Computed values

Calculations on post-perovskite Fe$_2$O$_3$ in Cmcm with r2SCAN+U yield an energy above hull of 176 meV/atom and a density of 5.55 g/cm³. In the lab, Fe2O3 (R-3c) shows a density of 5.3 g/cm³ (native mineral). Calculations on C on As's site in Rb2Mg5As4 in Cmcm (site 8g at 0.16 0.75 0.25, in the growth that favours it most) with r2SCAN+rVV10 with HSE06 band edges (remark: further charges may be stable) yield a formation energy with Fermi level at valence band top (charge +1) of 2.78 eV, a formation energy with Fermi level at valence band top (charge 0) of 2.65 eV and a formation energy with Fermi level at valence band top (charge -1) of 3.35 eV. With DFT (r2SCAN), we obtain for Nb$_3$Mo$_2$ in I4/mmm a bulk modulus of 213 GPa. Calculations on the Mössbauer hyperfine parameters of 99Ru in ScRu$_2$Al in P4/mmm with DFT (r2SCAN) yield an isomer shift against Ru metal (Ru) of -0.30 mm/s, a quadrupole coupling (Ru) of 0.31 mm/s, a field gradient Vzz (Ru) of 4.03 ×10²¹ V/m² and a field gradient's asymmetry (Ru) of 0.99. With DFT (r2SCAN), we obtain for EuZn$_2$Sn$_2$ in P4/nmm an electrons per atom (filled shells, Sn 5s) of 1.5, a band centre from the Fermi level (filled shells, Sn 5s) of -7.77 eV, an electrons per atom (filled shells, Sn 5p) of 3.4 and a band centre from the Fermi level (filled shells, Sn 5p) of -3.09 eV. With hybrid DFT (HSE06), we obtain for Fr$_3$RbAg$_4$ in Pmmm (remark: without LO-TO splitting) a top optical phonon of 61 cm-1. Calculations on VS in Cmcm with r2SCAN shifted to the HSE06 gap yield a refractive index at long wavelengths of 2.99, an electronic permittivity of 8.93, a refractive index at 589 nm of 3.30, a birefringence at long wavelengths of 0.228, a birefringence at 589 nm of 0.319 and a Abbe number of 6.5. With DFT (r2SCAN), we obtain for Zr$_6$PdIn in I4/mmm a states at the Fermi level per eV per atom of its element (Zr 4d) of 0.73, a states at the Fermi level per eV per atom of its element (Pd 4d) of 0.11, a states at the Fermi level per eV per atom of its element (In 5s) of 0.016 and a states at the Fermi level per eV per atom of its element (In 5p) of 0.40.